Task: estimate the r²SCAN result for ScMgGa2 [P4/mmm, #123].
Answer: modulus of rigidity (G) 60.8 GPa, Young modulus 143 GPa, Poisson's ratio σ 0.18, density 4.83 g/cc, bulk modulus 73.9 GPa and universal anisotropy 0.08

Task: estimate the r2SCAN+U result for Ba2Mo2F11 [P32, #145].
Answer: shortest Mo–F bond length 1.92 angstrom and shortest Ba–F bond length 2.41 angstrom